DFT-r2SCAN predicts that InAl₂C in P6₃/mmc (P = 2 GPa) has a density of electronic states g(E) within roughly 0.2 eV on either side of the Fermi level of 0.117 states/eV per atom.